Calculations on tetragonal ZrNb₄C₄ (I4/m, no. 87) with r2SCAN yield a unit-cell volume of 231.0 Å³, a number of atoms in the cell of 18 and a volume per atom of 12.83 Å³.
With PBE, we obtain for hexagonal Rb₆PAs (P-6m2, no. 187) a unit cell volume (8 atoms) of 348.7 Å³.
With revPBE+D3(BJ), we obtain for cubic CdCsCl₃ (Pm-3m, no. 221) a volume of the conventional unit cell (5 atoms) of 149.9 Å³.
Calculations on rhombohedral Al₆Cu₂NiCa₃ (R-3m, no. 166) with r2SCAN yield a cell volume V (hexagonal axes, 36 atoms) of 652.7 Å³ and a volume per atom of 18.13 Å³.